Calculated properties

| compound | symmetry | system | method | result |
|---|---|---|---|---|
| TaSi | Pnma | - | r2SCAN-L | density of states within about 0.2 eV of the Fermi energy 0.506 states/eV per atom |
| Co3FeSc2 | R-3m | - | r2SCAN meta-GGA | density of states within about 0.2 eV of the Fermi energy 0.676 states/eV per atom; spin polarisation in the vicinity of the Fermi level -50.39 %; VRH shear modulus G 42.14 GPa; Young's modulus (Voigt–Reuss–Hill average) 114.8 GPa; elastic stiffness coefficient c11 213.2 GPa; elastic stiffness coefficient c12 109.2 GPa |
| Zn3ScY2 | P4/mmm | - | DFT (PBEsol) | density of states within about 0.2 eV of the Fermi energy 1.106 states/eV per atom; VRH shear modulus G 36.98 GPa; Young's modulus (Voigt–Reuss–Hill average) 94.64 GPa; elastic stiffness coefficient c11 98.89 GPa; elastic stiffness coefficient c12 56.60 GPa; elastic stiffness coefficient c13 56.81 GPa |
| PtTa3 | Cmmm | under an applied pressure of 8 GPa | HSE06 hybrid DFT | density of states within about 0.2 eV of the Fermi energy 0.749 states/eV per atom; mean magnitude of the group velocity on the Fermi surface 4.597 10⁵ m/s |
| Mn3Si | Pm-3m | keeping the Mn3Ge lattice | DFT (PBEsol) | density of states within about 0.2 eV of the Fermi energy 1.089 states/eV per atom; mean magnitude of the group velocity on the Fermi surface 1.837 10⁵ m/s; spin polarisation in the vicinity of the Fermi level 61.22 %; VRH shear modulus G 64.42 GPa; Young's modulus (Voigt–Reuss–Hill average) 173.5 GPa; elastic stiffness coefficient c11 213.9 GPa |
| Al2AgSe4 | P-42m | - | r2SCAN meta-GGA | density of states within about 0.2 eV of the Fermi energy 0.525 states/eV per atom; VRH shear modulus G 13.91 GPa; Young's modulus (Voigt–Reuss–Hill average) 37.33 GPa; elastic stiffness coefficient c11 57.51 GPa; elastic stiffness coefficient c12 44.26 GPa; elastic stiffness coefficient c13 25.55 GPa |
| IrRu7 | P-6m2 | - | DFT-LDA | density of states within about 0.2 eV of the Fermi energy 0.777 states/eV per atom |
| Rh5Sb3 | Cmmm | - | HSE06 hybrid DFT | density of states within about 0.2 eV of the Fermi energy 0.651 states/eV per atom |